At the DFT (PBE) level, Si2CO6 (C222) shows a conventional cell volume of 211.8 Å³ and a number of atoms in the cell of 18.
At the vdW-DF3-opt2 level, YSe2S (Cmcm) shows a conventional cell volume (16 atoms) of 348.2 Å³.
According to DFT (PBEsol), CdZn3O4 (cadmium zinc oxide) (Pm) has a conventional cell volume of 102.0 Å³, a number of formula units Z of 1 and a volume per atom of 12.74 Å³.
According to PET-OMat-S (machine-learned potential), Y2Mn3NiSi4 (yttrium manganese nickel silicide) (P-4m2) has a conventional cell volume (10 atoms) of 153.7 Å³.
At the r2SCAN meta-GGA level, Zr6ON (R32) shows a conventional cell volume (hexagonal axes) of 870.2 Å³, a number of atoms in the cell of 48 and a volume per atom of 18.13 Å³.
At the HSE06 hybrid DFT level, the V-Mo-Zn-W compound V6Mo3ZnW2 (Immm) shows a conventional cell volume (Z = 2) of 338.3 Å³.
At the HSE06 hybrid DFT level, the Pd-Pt-Au compound Pd2PtAu (P4/mmm) shows a conventional cell volume (4 atoms) of 62.23 Å³ and a volume per atom of 15.56 Å³.
According to DFT-LDA, Ni5SnSe2 (I4/mmm) has a conventional cell volume of 230.8 Å³ and a number of atoms in the cell of 16.
According to PET-OMat-S (machine-learned potential), the Nb-Pt compound NbPt2 (Immm) has a conventional cell volume (Z = 2) of 96.97 Å³.
At the DFT (PBEsol) level, the Ta-Nb-Cu-Al compound TaNb2CuAl7 (Cm) shows a conventional cell volume of 343.5 Å³, a number of formula units Z of 2 and a volume per atom of 15.61 Å³.
At the HSE06 hybrid DFT level, CaZnSi (calcium zinc silicide) (I41md) shows a conventional cell volume of 258.8 Å³, a number of atoms in the cell of 12 and a volume per atom of 21.57 Å³.
At the TPSS level, Rh (I4/mmm) shows a conventional cell volume (2 atoms) of 28.29 Å³.
At the r²SCAN+D3(BJ) level, WNb3Se7Te (P3m1) shows a conventional cell volume of 267.9 Å³ and a number of formula units Z of 1.
At the r2SCAN meta-GGA level, the Er-Zn compound ErZn3 (Pnma) shows a conventional cell volume of 280.6 Å³, a number of atoms in the cell of 16 and a volume per atom of 17.54 Å³.
At the DFT-LDA level, Zn2SiO4 (I4/mmm) shows a conventional cell volume (Z = 2) of 125.8 Å³.
According to r2SCAN meta-GGA, AlB2 (aluminum boride) (P6/mmm) has a conventional cell volume of 25.37 Å³ and a number of formula units Z of 1.
According to MACE-MPA-0+D3(BJ) (machine-learned potential), AgAl2S3I (Cm) has a conventional cell volume of 337.2 Å³ and a number of atoms in the cell of 14.
At the r2SCAN meta-GGA level, Heusler Co2FeSn shows a conventional cell volume of 211.8 Å³ and a number of atoms in the cell of 16.
According to r2SCAN meta-GGA, Th3Tl5 (Cmcm) has a conventional cell volume (32 atoms) of 911.7 Å³ and a volume per atom of 28.49 Å³.
At the MACE-MPA-0 (machine-learned potential) level, ordered TiSi0.5Ge0.5 (Cmmm) shows a conventional cell volume of 122.6 Å³, a number of atoms in the cell of 8 and a volume per atom of 15.33 Å³.
According to BLYP, the Ta-Ru-Al compound Ta2RuAl (I4/mmm) has a conventional cell volume (Z = 2) of 135.2 Å³.
At the DFT (PBE) level, ordered Sn0.75Ge0.25O2 (R-3) shows a conventional cell volume (hexagonal axes, 36 atoms) of 402.5 Å³ and a volume per atom of 11.18 Å³.
At the DFT (PBEsol) level, SrCa2Zn2Ga2 (R-3m) shows a conventional cell volume (hexagonal axes) of 521.1 Å³, a number of atoms in the cell of 21 and a volume per atom of 24.82 Å³.
At the DFT-LDA level, CaCu2SiS4 (I-42m) shows a conventional cell volume of 299.5 Å³, a number of atoms in the cell of 16 and a volume per atom of 18.72 Å³.
At the DFT (PBEsol) level, the Ga-Al compound Ga4Al (C2/m) shows a conventional cell volume of 173.4 Å³, a number of formula units Z of 2 and a volume per atom of 17.34 Å³.
According to r²SCAN+D3(BJ), AlClIBr (P1) has a conventional cell volume (Z = 2) of 231.6 Å³.
At the r2SCAN meta-GGA level, Cs4Au2O (cesium gold oxide) (I4/mmm) shows a conventional cell volume of 602.8 Å³, a number of formula units Z of 2 and a volume per atom of 43.06 Å³.
According to SevenNet-0 (machine-learned potential), Rb2In2SiGe3O12 (P1) has a conventional cell volume of 284.4 Å³ and a number of atoms in the cell of 20.
According to r²SCAN+D3(BJ), HfZrTaSe6 (P3m1) has a conventional cell volume of 217.2 Å³ and a number of atoms in the cell of 9.
At the r2SCAN meta-GGA level, LuAlO3 (P63/mmc) shows a conventional cell volume (10 atoms) of 112.9 Å³ and a volume per atom of 11.29 Å³.
At the r2SCAN meta-GGA level, Li2PdH2 (lithium palladium hydride) (I4/mmm) shows a conventional cell volume of 97.90 Å³ and a number of formula units Z of 2.
According to DFT (PBEsol), EuCrO4 (europium chromium oxide) (I41/amd) has a conventional cell volume of 335.2 Å³ and a number of atoms in the cell of 24.